compound; symmetry; functional; energy above hull [meV/atom]; cohesive energy [eV/atom]; density [g/cm³]; formation energy with spin-orbit coupling [eV/atom]
Cd2Zn2TeSe3; C2; r²SCAN+rVV10; 25; 2.78; 5.62; -0.696